Calculated properties

[r²SCAN] C3 Nb2 Ta4 Zn3 [C2/c]: average Bader volume of Ta = 14.1 Å3, average Bader volume of Nb = 14.3 Å3, average Bader volume of Zn = 18.0 Å3, average Bader volume of C = 11.0 Å3